Computed values

Calculations on Mg2CdSnCl8 in P2/m with r2SCAN+rVV10 yield an electron mass (at 14° from [10−1]) of 0.74 m_e, an electron mass (at 11° from [101]) of 1.1 m_e and an electron mass (along b) of 1.5 m_e.
Calculations on Sc2PdAu in P4/mmm with DFT-r2SCAN yield a unscreened plasma energy of free electrons of 6.20 eV, a least unscreened plasma energy over polarisations of 6.14 eV, a lowest plasmon of 11.37 eV, a plasmonic quality −ε1/ε2 at 633 nm of 0.82, a sunlight absorbed by an opaque piece of 38 % and a daylight through a 10 nm film of 61 %.
Calculations on Ca3Ag8 in C2/m with DFT-r2SCAN yield a daylight through a 10 nm film of 42 %, a width of hyperbolic range of 0.00 eV and a mean interband ε2 from 800 to 2500 nm of 35.
Calculations on Y2MgInN in P4/mmm with DFT-r2SCAN yield a sunlight absorbed by an opaque piece of 55 %, a daylight through a 10 nm film of 29 %, a width of hyperbolic range of 0.00 eV and a mean interband ε2 from 800 to 2500 nm of 19.
Calculations on Rb6Ge2O7 in P21/c with DFT-r2SCAN yield a bulk over shear modulus of 2.14, a longitudinal sound speed of 3.82 km/s, a transverse sound speed of 2.05 km/s, a mean sound speed of 2.29 km/s, a Debye temperature of 250 K and a minimum lattice thermal conductivity of 0.59 W/(m K).
Calculations on BaCuGa in P-1 with r2SCAN+rVV10 yield a magnetic moment of 0.1 μB per atom.
With DFT-r2SCAN, we obtain for La2Mg16Pd in R3m a resistivity times mean free path along worst axis of 33.1 ×10⁻¹⁶ Ω m².
Calculations on I41md TaAs(103) on C2/m Sb2AsS2(20-1) with r2SCAN+rVV10 yield a shortest distance across of 2.98 Å and an interface dipole of 0.45 eV.
With DFT-r2SCAN, we obtain for La2TlGe2 in P4/mbm a plasma frequency of 3.36 eV, a rms Fermi velocity of 5.44 ×10⁵ m/s, a resistivity times mean free path of 25.6 ×10⁻¹⁶ Ω m², a lowest plasma frequency of 2.71 eV, a highest plasma frequency of 4.39 eV and a resistivity times mean free path along best axis of 13.9 ×10⁻¹⁶ Ω m².
Calculations on Ta2OTe4Br10 in P-1 with r2SCAN+rVV10 yield an electron mass (at 15° from [110]) of 1.0 m_e, an electron mass (at 9° from [1−11]) of 2.4 m_e and an electron mass (at 19° from [10−1]) of 3.0 m_e.
Calculations on MgHfRuCu in F-43m with DFT-r2SCAN yield a calculated band gap of 0.0 eV.
With DFT-HSE06, we obtain for AgBi2S3Cl in P21/m a calculated least direct gap of 1.95 eV, a calculated band gap with spin-orbit coupling of 1.16 eV and a calculated least direct gap with spin-orbit coupling of 1.35 eV.
With DD-RSH-CAM, we obtain for an O self-interstitial in lanthanum(III) selenite in Pnma (remark: further charges may be stable) a transition level above valence band (0/-2) of 4.15 eV and a transition level below conduction band (0/-2) of 2.41 eV.
With r2SCAN+DMFT at 600 K with a fixed double counting, we obtain for Hf2NbMn3 in Amm2 a resistivity's change with a tenth of the assumed scattering rate of 28 % and a paramagnet's electronic thermal conductivity at 600 K by DMFT of 12.7 W/(m K).
Calculations on LiCuF4 in C2/m with DFT-r2SCAN yield an electron effective mass of 1.60 electron masses.
With r2SCAN with HSE06 band edges, we obtain for an Al-on-Si substitution in kesterite Ag2ZnSiSe4 a unpaired electrons (charge 0) of 1 and a unpaired electrons (charge -1) of 0.00.